At the DFT-PBEsol level, Zr2TiRh [P4/mmm, no. 123] shows a unit cell volume (Z = 1) of 72.90 Å³ and a volume per atom of 18.22 Å³. According to DFT-r2SCAN, Ba2NiPdNH [Pmmm, no. 47] has a unit cell volume (6 atoms) of 115.7 Å³. At the PET-OMAD-S (machine-learned potential) level, Hg4SSe2Te [C2/m, no. 12] shows a unit cell volume of 372.7 Å³ and a number of atoms in the cell of 16. At the r2SCAN, at 300 K with vibrations level, chalcopyrite ZnSiP2 [I-42d] shows a unit cell volume of 305.0 Å³, a number of formula units Z of 4 and a volume per atom of 19.06 Å³. At the PET-OMAD-S (machine-learned potential) level, Sn2GeC [P-4m2, no. 115] shows a unit cell volume of 86.52 Å³ and a number of formula units Z of 1. According to rev-vdW-DF2, NiN4H6O4 [C2/m, no. 12] has a unit cell volume (Z = 2) of 283.9 Å³. At the DFT-PBEsol level, rhombohedral KNbO3 [R3m, no. 160] shows a unit cell volume (hexagonal axes) of 192.4 Å³ and a number of formula units Z of 3. According to r2SCAN+rVV10, AgTmGe2Se4 [Cm] has a unit cell volume of 371.5 Å³ and a number of formula units Z of 2.